First-principles data

Mg1 Ti1 (space group P4/nmm, No. 129) / DFT (r2SCAN) / L* value: 85 / CIELAB a*: -2 / CIE 1976 b* coordinate: 1 / C* (CIELAB color): 2
Ag1 F5 Si1 (space group C2/c, No. 15) / DFT (r2SCAN) / ratio of bulk modulus to shear modulus: 3.93 / longitudinal sound velocity: 3.79 km s⁻¹ / transverse sound velocity: 1.65 km s⁻¹ / average elastic wave velocity vm: 1.87 km s⁻¹ / Debye temperature (ΘD): 231 K / minimum lattice thermal conductivity κ_min: 0.68 W/mK
CrB-type YGe (space group Cmcm) / DFT (r2SCAN) / axial strain εa (%) at a volume strain of 1%: 0.27 / percentage b-axis strain at 1% volumetric strain: 0.35 / linear strain along c (%) per 1% increase in volume: 0.38
In4AsPSb2 (space group I-4), +0.75% shear strain between [001] and [110] / HSE12s / computed lowest direct band-gap energy E_dir: 0.527 eV
Br8 Mn2 Rb3 (space group R3̄m, No. 166) / r²SCAN+U+rVV10 / bare plasma frequency ωpl: 1.07 eV / root mean square (RMS) electron velocity on the Fermi surface: 1.49 ×10⁵ m/s / ρ0λ product: 74.4 ×10⁻¹⁶ Ω m² / minimum plasma frequency: 0.13 eV / maximum Drude plasma frequency: 1.30 eV / resistivity scaling figure of merit ρλ for the best axis: 50.0 ×10⁻¹⁶ Ω m²
Pr3Au3Bi4 (space group I-43d), at 600 K / r²SCAN+rVV10 / median phonon mean free path for heat conduction: 27 nm / median group velocity of heat-carrying phonons: 1.7 km s⁻¹ / median phonon lifetime (heat-carrying modes): 15 ps
Bi1 Cs2 In1 (space group Ibca, No. 73) / hybrid DFT (HSE06) / computed direct gap Eg^dir: 0.61 eV / computed Eg^SOC: 0.61 eV
AgAlGe2O6 (space group C2/c), interstitial O / hybrid DFT (HSE06) (remark: further charges may be stable) / acceptor ionization energy (0/−): 0.56 eV / transition level ε(0/−) measured down from the CBM: 2.68 eV / transition level ε(−/2−) measured from the VBM: 1.44 eV / transition level ε(−/2−) measured down from the CBM: 1.80 eV
AgAuF5 (space group C2/c) / r²SCAN+rVV10 shifted to the HSE06 gap / computed offset of the absorption onset above the band gap: 0.08 eV / energy at which direct absorption first reaches 10 per micrometre: 2.66 eV / direct optical absorption coefficient α at λ = 589 nm: 0.00 per μm / η_max of an ideal 0.5 μm thick solar cell (direct transitions only): 9.9 %
Co2Pt (space group Immm) / DFT (r2SCAN) / crystallographic density Dx: 13.8 g/cm³
La2NiGa3 (space group Fmmm) / DFT (r2SCAN) / reflectance at 450 nm: 47 % / reflectance at 550 nm: 44 % / reflectance at 633 nm: 44 % / reflectance at 650 nm: 45 %
CaScCu2Ga2 (space group P-3m1), neutral Cu vacancy, 36-atom cell / r²SCAN+SOC / density of states within about 0.4 eV of the Fermi energy: 0.488 states/eV per atom
B2 Ca1 Ge1 O6 (space group R3̄, No. 148), H at an interstitial site (Hᵢ), in the growth limit that most favours this defect / r²SCAN with HSE06 band edges / formation energy (charge +1, Fermi level at VBM): -1.91 eV / formation energy (charge 0, Fermi level at VBM): 3.27 eV / formation energy (charge -1, Fermi level at VBM): 6.68 eV
Mg3HfPd4 (space group P4/mmm), (110) surface, 6.9 Å film / DFT (r2SCAN) / surface energy γ: 1.3 J/m2
trigonal ZrS₂ (0001)/cubic Mg₂Ge (110) heterojunction / r²SCAN+rVV10 with HSE06 band edges / valence band offset (ZrS₂ relative to Mg₂Ge): -1.06 eV / conduction band offset (ZrS₂ relative to Mg₂Ge): 0.189 eV
Al4 Pt1 Y1 (space group Cmcm, No. 63) / DFT (r2SCAN) / ε1 at 633 nm: -3.1 / Im(ε) at 633 nm: 24
Ti2Cr4Zn3C3 (space group C2/c) / DFT (r2SCAN) / worst-axis resistivity scaling figure of merit ρ0 × λ: 72.6 ×10⁻¹⁶ Ω m²
(1̄13)-oriented Co13 Fe2 surface (space group P1̄, No. 2) / RPBE / N adsorption energy (RPBE): -0.41 eV
N1 Rh1 Sr1 (space group P4₂/mmc, No. 131) / DFT (r2SCAN) / energy width ΔE of the hyperbolic window: 0.55 eV / average interband contribution to Im(ε) in the 800–2500 nm range: 10
La2Au3Sn (space group Pmm2) / DFT (r2SCAN) / L* value: 74 / CIELAB a*: 0.00 / CIE 1976 b* coordinate: 4 / C* (CIELAB color): 4
K2B6H6 (space group Fm-3m), holes / r²SCAN + SOC (remark: The holes are so heavy that they may hop rather than move in bands, which the calculation assumes) / maximum power factor per unit relaxation time (PF/τ) at 300 K: 23 ×10¹⁰ W/(m K² s) / maximum power factor per unit relaxation time (PF/τ) at 600 K: 25 ×10¹⁰ W/(m K² s) / maximum power factor per unit relaxation time (PF/τ) at 900 K: 22 ×10¹⁰ W/(m K² s)
Ba1 N1 Nb1 O2 (space group P4mm, No. 99) / DFT (r2SCAN) (remark: signs depend on the cell's orientation) / electronic contribution to the electro-optic coefficient r51: -2.10 pm/V / electronic contribution to the electro-optic coefficient r13: -2.17 pm/V / electronic contribution to the electro-optic coefficient r33: -1.82 pm/V
Cd1 Na2 Sb2 Yb1 (space group Pmc2₁, No. 26), Ag substitutional on Cd (Ag_Cd), sublattice concentration 1/4 / PBEsol0 (remark: doubtful; 4f moments left out) / net μ_spin per cell: 0.000 μB / maximum spin magnetic moment on a single atom: 0.000 μB
In1 Sb1, In 3d core level, reference: indium, in space group 139 / DFT (r2SCAN) / binding energy relative to the valence band maximum: 444.11 eV / core-level shift (CLS): 0.21 eV / initial-state core-level shift: -0.16 eV / screening contribution to ΔEB: 0.37 eV